Calculated properties

With r2SCAN meta-GGA, we obtain for Al₃La₅Ni₂ (space group Cmcm) an interband ε2 (3 eV) of 11 and an interband ε2 (5 eV) of 5.2.

Calculations on AuInSe₂ (space group P4̄2₁m) with r2SCAN meta-GGA yield a band gap's slope at 300 K (by vibrations at a fixed lattice) of -0.90 meV/K, a band gap's zero point shift (by vibrations at a fixed lattice) of -78 meV and a band gap's shift at 300 K (by vibrations at a fixed lattice) of -304 meV.